Computed values

crystal  symmetry  functional  result
Mg$_2$O$_3$Rb$_2$  P2$_1$/c  r2SCAN  number of electrons in occupied 4p states per Rb atom 6.0; band center ε_4p − E$_{VBM}$ of occupied Rb states -9.76 eV; number of electrons in occupied 2p states per O atom 5.5; band center ε_2p − E$_{VBM}$ of occupied O states -1.13 eV
Cl$_6$CsNbRb  P$\bar{3}$1c  r2SCAN+rVV10  number of electrons in occupied 5p states per Cs atom 6.0; band center ε_5p − E$_{VBM}$ of occupied Cs states -8.52 eV; number of electrons in occupied 4p states per Rb atom 6.0; band center ε_4p − E$_{VBM}$ of occupied Rb states -11.08 eV; number of electrons in occupied 4d states per Nb atom 3.5; number of electrons in occupied 3p states per Cl atom 5.5
Br$_2$Yb  Pbcn  r2SCAN+rVV10  number of electrons in occupied 5d states per Yb atom 1.0; band center ε_5d − E$_{VBM}$ of occupied Yb states -5.69 eV; number of electrons in occupied 4f states per Yb atom 14; band center ε_4f − E$_{VBM}$ of occupied Yb states -0.11 eV; number of electrons in occupied 4p states per Br atom 5.3; band center ε_4p − E$_{VBM}$ of occupied Br states -5.40 eV
Fe$_4$Ni$_{15}$Sn  P4/mmm  r2SCAN  number of electrons in occupied 3d states per Fe atom 6.6; occupied Fe 3d band center relative to the Fermi level -3.82 eV; number of electrons in occupied 3d states per Ni atom 8.8; occupied Ni 3d band center relative to the Fermi level -2.38 eV; number of electrons in occupied 5s states per Sn atom 1.5; occupied Sn 5s band center relative to the Fermi level -8.82 eV
MoO2Te  P-1  r2SCAN+U  number of electrons in occupied 4d states per Mo atom 4.0; occupied Mo 4d band center relative to the Fermi level -4.20 eV; number of electrons in occupied 2p states per O atom 4.9; occupied O 2p band center relative to the Fermi level -5.54 eV; number of electrons in occupied 5s states per Te atom 1.9; occupied Te 5s band center relative to the Fermi level -11.25 eV
Rh3IrGe4  Pm  r2SCAN  number of electrons in occupied 4d states per Rh atom 8.4; occupied Rh 4d band center relative to the Fermi level -2.69 eV; number of electrons in occupied 5d states per Ir atom 8.1; occupied Ir 5d band center relative to the Fermi level -2.99 eV; number of electrons in occupied 4s states per Ge atom 1.4; occupied Ge 4s band center relative to the Fermi level -9.09 eV
AcLiO$_{12}$P$_4$  C2/c  r2SCAN  number of electrons in occupied 2p states per O atom 5.0; band center ε_2p − E$_{VBM}$ of occupied O states -2.41 eV
Sc$_3$Si$_3$Zn$_2$  Cmcm  r2SCAN  number of electrons in occupied 3d states per Sc atom 2.0; occupied Sc 3d band center relative to the Fermi level -1.89 eV; number of electrons in occupied 3d states per Zn atom 9.9; occupied Zn 3d band center relative to the Fermi level -8.01 eV; number of electrons in occupied 3p states per Si atom 3.5; occupied Si 3p band center relative to the Fermi level -3.36 eV
Al$_2$Cl$_8$InK  R$\bar{3}$  r2SCAN+rVV10  number of electrons in occupied 3p states per Cl atom 5.5; band center ε_3p − E$_{VBM}$ of occupied Cl states -2.10 eV
LiNbO3-type MnO$_3$Sn  -  r2SCAN+U  number of electrons in occupied 3d states per Mn atom 5.2; band center ε_3d − E$_{VBM}$ of occupied Mn states -2.17 eV; number of electrons in occupied 5s states per Sn atom 0.6; band center ε_5s − E$_{VBM}$ of occupied Sn states -7.54 eV; number of electrons in occupied 5p states per Sn atom 0.9; band center ε_5p − E$_{VBM}$ of occupied Sn states -5.09 eV
AmCKO$_5$  P6$_3$/mmc  r2SCAN  number of electrons in occupied 2p states per C atom 1.4; band center ε_2p − E$_{VBM}$ of occupied C states -8.11 eV; number of electrons in occupied 2p states per O atom 4.5; band center ε_2p − E$_{VBM}$ of occupied O states -4.97 eV
AlAuLa  Imm2  r2SCAN  number of electrons in occupied 3p states per Al atom 2.3; occupied Al 3p band center relative to the Fermi level -2.18 eV
Ba$_2$PSb$_2$Sc$_2$  I4/mmm  r2SCAN+rVV10  number of electrons in occupied 5p states per Ba atom 6.0; occupied Ba 5p band center relative to the Fermi level -14.58 eV; number of electrons in occupied 3d states per Sc atom 1.8; occupied Sc 3d band center relative to the Fermi level -2.80 eV; number of electrons in occupied 5s states per Sb atom 1.7; occupied Sb 5s band center relative to the Fermi level -9.51 eV
Cu$_2$MgY  Amm2  r2SCAN  number of electrons in occupied 4d states per Y atom 2.4; occupied Y 4d band center relative to the Fermi level -2.06 eV; number of electrons in occupied 3d states per Cu atom 9.8; occupied Cu 3d band center relative to the Fermi level -3.28 eV
C$_7$H$_{11}$O$_{15}$S$_2$Sc$_3$  P$\bar{1}$  r2SCAN+rVV10  number of electrons in occupied 2p states per O atom 4.9; band center ε_2p − E$_{VBM}$ of occupied O states -2.61 eV; number of electrons in occupied 3p states per S atom 1.5; band center ε_3p − E$_{VBM}$ of occupied S states -6.60 eV
Al$_4$CuPd$_2$Y  R$\bar{3}$m  r2SCAN  number of electrons in occupied 4d states per Y atom 2.1; occupied Y 4d band center relative to the Fermi level -1.73 eV; number of electrons in occupied 4d states per Pd atom 9.3; occupied Pd 4d band center relative to the Fermi level -4.07 eV; number of electrons in occupied 3d states per Cu atom 9.7; occupied Cu 3d band center relative to the Fermi level -4.02 eV
Ag4Ga5Al  P2/m  r2SCAN  number of electrons in occupied 3p states per Al atom 1.9; occupied Al 3p band center relative to the Fermi level -5.14 eV
LiSrP  P-6m2  r2SCAN  number of electrons in occupied 3p states per P atom 4.9; band center ε_3p − E$_{VBM}$ of occupied P states -1.22 eV
Ba$_2$MoO$_6$Sr  C2/m  r2SCAN  number of electrons in occupied 5p states per Ba atom 5.9; band center ε_5p − E$_{VBM}$ of occupied Ba states -10.78 eV; number of electrons in occupied 4d states per Mo atom 3.3; band center ε_4d − E$_{VBM}$ of occupied Mo states -3.78 eV; number of electrons in occupied 2p states per O atom 5.1; band center ε_2p − E$_{VBM}$ of occupied O states -1.66 eV
Cs2LiTlF6  Fm-3m  r2SCAN  number of electrons in occupied 5p states per Cs atom 5.9; band center ε_5p − E$_{VBM}$ of occupied Cs states -4.05 eV; number of electrons in occupied 6s states per Tl atom 0.7; band center ε_6s − E$_{VBM}$ of occupied Tl states -4.30 eV; number of electrons in occupied 6p states per Tl atom 0.6; band center ε_6p − E$_{VBM}$ of occupied Tl states -2.55 eV
Ba$_3$Ga$_2$Zn$_3$  Cmcm  r2SCAN  number of electrons in occupied 5p states per Ba atom 6.0; occupied Ba 5p band center relative to the Fermi level -14.08 eV; number of electrons in occupied 3d states per Zn atom 10; occupied Zn 3d band center relative to the Fermi level -7.22 eV; number of electrons in occupied 4s states per Ga atom 1.7; occupied Ga 4s band center relative to the Fermi level -5.91 eV
ordered AgIn$_{0.5}$Ga$_{0.5}$  R$\bar{3}$m  r2SCAN  number of electrons in occupied 4s states per Ga atom 1.4; occupied Ga 4s band center relative to the Fermi level -5.91 eV; number of electrons in occupied 4p states per Ga atom 2.2; occupied Ga 4p band center relative to the Fermi level -3.58 eV
IrSn$_4$Sr$_2$Zn$_3$  P$\bar{4}$m2  r2SCAN  number of electrons in occupied 5p states per Sn atom 3.4; occupied Sn 5p band center relative to the Fermi level -3.00 eV
Zn2SnSiP4  I-4  r2SCAN  number of electrons in occupied 3d states per Zn atom 10; band center ε_3d − E$_{VBM}$ of occupied Zn states -6.78 eV; number of electrons in occupied 5s states per Sn atom 1.2; band center ε_5s − E$_{VBM}$ of occupied Sn states -8.29 eV; number of electrons in occupied 5p states per Sn atom 2.2; number of electrons in occupied 3p states per Si atom 2.4
PdSSc$_2$  Cmcm  r2SCAN  number of electrons in occupied 3d states per Sc atom 1.8; occupied Sc 3d band center relative to the Fermi level -2.68 eV; number of electrons in occupied 4d states per Pd atom 9.3; occupied Pd 4d band center relative to the Fermi level -3.56 eV; number of electrons in occupied 3p states per S atom 4.8; occupied S 3p band center relative to the Fermi level -5.37 eV
Al$_5$Mn$_2$  C2/m  r2SCAN  number of electrons in occupied 3d states per Mn atom 5.8; occupied Mn 3d band center relative to the Fermi level -2.65 eV; number of electrons in occupied 3p states per Al atom 2.3; occupied Al 3p band center relative to the Fermi level -4.25 eV
GaMnRhRu  F$\bar{4}$3m  r2SCAN  number of electrons in occupied 3d states per Mn atom 5.5; occupied Mn 3d band center relative to the Fermi level -2.83 eV; number of electrons in occupied 4d states per Ru atom 7.5; occupied Ru 4d band center relative to the Fermi level -2.38 eV; number of electrons in occupied 4d states per Rh atom 8.4; occupied Rh 4d band center relative to the Fermi level -2.89 eV
MoTa  P2$_1$/m  r2SCAN  number of electrons in occupied 5d states per Ta atom 3.9; occupied Ta 5d band center relative to the Fermi level -2.15 eV; number of electrons in occupied 4d states per Mo atom 5.3; occupied Mo 4d band center relative to the Fermi level -2.15 eV
C$_{13}$H$_{13}$Cl$_3$N$_2$OPt  P$\bar{1}$  r2SCAN+rVV10  number of electrons in occupied 2p states per C atom 2.7; band center ε_2p − E$_{VBM}$ of occupied C states -4.98 eV; number of electrons in occupied 2p states per O atom 4.6; band center ε_2p − E$_{VBM}$ of occupied O states -3.06 eV; number of electrons in occupied 3p states per Cl atom 5.4; band center ε_3p − E$_{VBM}$ of occupied Cl states -1.85 eV
KPPbSe$_4$  P2$_1$/m  r2SCAN+rVV10  number of electrons in occupied 3p states per K atom 6.0; band center ε_3p − E$_{VBM}$ of occupied K states -13.43 eV; number of electrons in occupied 6s states per Pb atom 2.0; band center ε_6s − E$_{VBM}$ of occupied Pb states -6.83 eV; number of electrons in occupied 6p states per Pb atom 1.5; number of electrons in occupied 3p states per P atom 2.9
C$_{14}$H$_{10}$N$_4$  P$\bar{1}$  r2SCAN+rVV10  number of electrons in occupied 2p states per C atom 2.8; band center ε_2p − E$_{VBM}$ of occupied C states -4.99 eV; number of electrons in occupied 1s states per H atom 0.7; band center ε_1s − E$_{VBM}$ of occupied H states -6.05 eV; number of electrons in occupied 2p states per N atom 3.3; band center ε_2p − E$_{VBM}$ of occupied N states -3.75 eV
MgRh$_6$Zn$_5$  Immm  r2SCAN  number of electrons in occupied 4d states per Rh atom 8.7; occupied Rh 4d band center relative to the Fermi level -1.88 eV; number of electrons in occupied 3d states per Zn atom 10; occupied Zn 3d band center relative to the Fermi level -6.66 eV